Simulation summary

* murdochite-type Mg6MnO8, for T = 300 K: r2SCAN+U median mean free path of heat-carrying phonons 44 nm, median phonon group velocity (heat-carrying modes) 5.2 km s⁻¹, median lifetime of the phonons responsible for heat conduction 8.4 ps
* Mg3WN3 in Cmcm, no. 63, for T = 600 K: r²SCAN median mean free path of heat-carrying phonons 29 nm, median phonon group velocity (heat-carrying modes) 3.4 km s⁻¹, median lifetime of the phonons responsible for heat conduction 7.4 ps
* LaAcO2Te in I4mm, no. 107, for T = 300 K: r²SCAN median mean free path of heat-carrying phonons 28 nm, median phonon group velocity (heat-carrying modes) 2.0 km s⁻¹, median lifetime of the phonons responsible for heat conduction 14 ps
* Ba6PdS5 in C2/m, at 600 K: r2SCAN+rVV10 median mean free path of heat-carrying phonons 36 nm, median phonon group velocity (heat-carrying modes) 1.9 km s⁻¹, median lifetime of the phonons responsible for heat conduction 18 ps
* RhSbS in P213, at 300 K: r²SCAN median mean free path of heat-carrying phonons 120 nm, median phonon group velocity (heat-carrying modes) 2.9 km s⁻¹, median lifetime of the phonons responsible for heat conduction 39 ps
* black dioptase (CuSiO3) in R-3, at 300 K: r²SCAN median mean free path of heat-carrying phonons 83 nm, median phonon group velocity (heat-carrying modes) 3.4 km s⁻¹, median lifetime of the phonons responsible for heat conduction 22 ps
* HoMoB4 in Pbam, no. 55, for T = 600 K: r²SCAN median mean free path of heat-carrying phonons 89 nm, median phonon group velocity (heat-carrying modes) 4.3 km s⁻¹, median lifetime of the phonons responsible for heat conduction 20 ps
* Al2GeO5 in Cmcm, at 600 K: r²SCAN median mean free path of heat-carrying phonons 24 nm, median phonon group velocity (heat-carrying modes) 4.5 km s⁻¹, median lifetime of the phonons responsible for heat conduction 4.0 ps
* ZnMnWO6 in P42nm, no. 102, for T = 300 K: r2SCAN+U median mean free path of heat-carrying phonons 47 nm, median phonon group velocity (heat-carrying modes) 3.4 km s⁻¹, median lifetime of the phonons responsible for heat conduction 13 ps
* HfNCl in R-3m, at 600 K: r2SCAN+rVV10 median mean free path of heat-carrying phonons 15 nm, median phonon group velocity (heat-carrying modes) 2.6 km s⁻¹, median lifetime of the phonons responsible for heat conduction 5.6 ps
* WRu7 in P-6m2, no. 187, for T = 600 K: r²SCAN median mean free path of heat-carrying phonons 14 nm, median phonon group velocity (heat-carrying modes) 2.3 km s⁻¹, median lifetime of the phonons responsible for heat conduction 7.1 ps
* TbBS3 in Pna21, no. 33, for T = 600 K: r²SCAN median mean free path of heat-carrying phonons 17 nm, median phonon group velocity (heat-carrying modes) 2.6 km s⁻¹, median lifetime of the phonons responsible for heat conduction 5.2 ps